Computed values

compound & symmetry & functional & volume of the unit cell (6 atoms) [Å³] & volume per atom [Å³] \\
\hline
NbMoSe3Te & P3m1 & PBE+D3(BJ) & 128.5 & 21.41 \\